Calculations on SrLaAgS3 (Pnma) with r2SCAN+rVV10 yield a pressure coefficient of the highest-frequency mode of 4.9 cm-1/GPa, a γ_i of the highest-frequency mode of 0.86, a lowest mode Grüneisen parameter γ_i, excluding modes below 50 cm-1 of 0.6 and a bulk modulus B of 51 GPa.

Calculations on cubic quadruple perovskite SrMn7O12 with r2SCAN+U yield a pressure coefficient of the highest-frequency mode of 4.5 cm-1/GPa, a γ_i of the highest-frequency mode of 1.52, a lowest mode Grüneisen parameter γ_i, excluding modes below 50 cm-1 of -0.1 and a bulk modulus B of 196 GPa.